* NbRuCo2 (space group Amm2): DFT-PBEsol cell volume V (Z = 4) 200.7 Å³
* ReAu2Cl6 (space group R-3): DFT (LDA) (remark: not the ground state; doubtful) cell volume V (hexagonal axes, Z = 3) 537.5 Å³
* GeSi3C3Sn (space group P3m1): PET-MAD-S 1.6 (machine-learned potential) conventional cell volume 223.7 Å³, number of atoms in the cell 16
* Ba2Ag (space group Pnma): DFT (r2SCAN) cell volume V 545.4 Å³, number of atoms in the cell 12
* huntite-type YAl3(BO3)4: DFT (r2SCAN) unit cell volume (hexagonal axes) 539.4 Å³, number of formula units Z 3
* Y2ScAlN4 (space group Cm): MACE-MPA-0 (machine-learned potential) unit cell volume 198.0 Å³, number of formula units Z 2
* Sr4As2ClBr (space group P1): hybrid DFT (HSE06) unit cell volume 780.7 Å³, number of formula units Z 3
* CaGa2AlON3 (space group P63mc): DFT (r2SCAN) cell volume (Z = 2) 188.8 Å³
* Ge2SnTe4 (space group C2/m): DFT (r2SCAN) volume of the conventional unit cell (14 atoms) 425.6 Å³, volume per atom 30.40 Å³
* L12 YPd3 (space group Pm-3m): DFT (r2SCAN) volume of the unit cell 68.68 Å³, number of atoms in the cell 4
* LaP2 (space group Fm-3m): MACE-MPA-0 (machine-learned potential) cell volume 307.5 Å³, number of formula units Z 4, volume per atom 25.63 Å³
* Zn2HfGeO6 (space group R3): rMS-RPBEl volume of the conventional unit cell (hexagonal axes, Z = 3) 330.2 Å³
* Ti4PtSi3 (space group Pm): MACE-MPA-0 (machine-learned potential) unit cell volume 123.5 Å³, number of atoms in the cell 8
* NiWSe4 (space group P2/c): HISS unit cell volume 223.3 Å³, number of atoms in the cell 12, volume per atom 18.61 Å³
* Ba3Hf2TiO9 (space group P-3m1): r2SCAN+rVV10 volume of the conventional unit cell (15 atoms) 207.0 Å³, volume per atom 13.80 Å³
* ordered Al0.25In0.75N (space group P-43m): SevenNet-l3i5 (machine-learned potential) volume of the unit cell 116.4 Å³, number of atoms in the cell 8